According to r²SCAN, YLuAl2O6 (P-3m1) has a unit cell volume (10 atoms) of 115.4 Å³.

According to r2SCAN+rVV10, Tm5IrSb2 (Pbam, #55) has a unit cell volume (Z = 2) of 407.2 Å³.

According to r²SCAN, NiRh4AuGa2 (P4/mmm, #123) has a unit cell volume of 111.3 Å³, a number of formula units Z of 1 and a volume per atom of 13.91 Å³.

At the r²SCAN level, Co3PtN (Pm-3m, #221) shows a unit cell volume of 54.45 Å³, a number of atoms in the cell of 5 and a volume per atom of 10.89 Å³.

At the GGA-PBEsol level, Tl2LiTiCl6 (P-3m1) shows a unit cell volume (10 atoms) of 244.0 Å³.

At the PET-OMat-S (machine-learned potential) level, Pt3Fe2Co (Pmm2, #25) shows a unit cell volume (6 atoms) of 82.88 Å³.

According to HISS, CuPtCd4 (P4/mmm) has a unit cell volume (Z = 1) of 127.7 Å³.

According to PET-MAD-S 1.6 (machine-learned potential), Sc4AlN5 (R-3m, #166) has a unit cell volume (hexagonal axes, 30 atoms) of 319.5 Å³.

According to r²SCAN, SrSnNbN3 (Pna2_1, #33) has a unit cell volume of 437.8 Å³ and a number of formula units Z of 4.

At the PET-MAD-S 1.6+D3(BJ) (machine-learned potential) level, rubidium hydrosulfide (P2_1/m, #11) shows a unit cell volume (Z = 2) of 152.7 Å³.

According to r²SCAN, Si3Se4 (Pbam, #55) has a unit cell volume (14 atoms) of 324.9 Å³.

According to r2SCAN+rVV10, K2Au2ZrTe4 (C2/m, #12) has a unit cell volume of 527.6 Å³ and a number of atoms in the cell of 18.

According to PBE+D3(BJ), GaB3N2P2 (Cm, #8) has a unit cell volume (Z = 2) of 191.6 Å³.

At the r²SCAN level, cubic perovskite MgTlF3 shows a unit cell volume (5 atoms) of 67.93 Å³ and a volume per atom of 13.59 Å³.

At the r2SCAN+rVV10 level, MgAuInSe2 (I4/mmm, #139) shows a unit cell volume (20 atoms) of 427.4 Å³ and a volume per atom of 21.37 Å³.

At the r²SCAN level, BaS7 (C2, #5) shows a unit cell volume (16 atoms) of 461.1 Å³.

At the SCAN level, Heusler ScNi2Sn shows a unit cell volume of 236.5 Å³, a number of atoms in the cell of 16 and a volume per atom of 14.78 Å³.

According to PET-OMat-S (machine-learned potential), Cs2ZnSnSe4 (I-42m, #121) has a unit cell volume (Z = 2) of 545.8 Å³.

According to r2SCAN+rVV10, Sc3MgPtP5 (Cm, #8) has a unit cell volume (20 atoms) of 358.8 Å³.

At the r²SCAN level, SrZn4 (Cmcm, #63) shows a unit cell volume of 400.2 Å³, a number of atoms in the cell of 20 and a volume per atom of 20.01 Å³.

At the MACE-MPA-0 (machine-learned potential) level, ZrNbSb (Pnma, #62) shows a unit cell volume of 250.2 Å³ and a number of formula units Z of 4.

At the r²SCAN level, FeTaO4 (P2/c) shows a unit cell volume (Z = 2) of 130.6 Å³ and a volume per atom of 10.88 Å³.

According to PET-MAD-S 1.6 (machine-learned potential), Cs2NbCl4I2 (I4/mmm, #139) has a unit cell volume (Z = 2) of 636.1 Å³.

According to r²SCAN, Zn3NiS4 (R3m, #160) has a unit cell volume (hexagonal axes, 24 atoms) of 452.2 Å³ and a volume per atom of 18.84 Å³.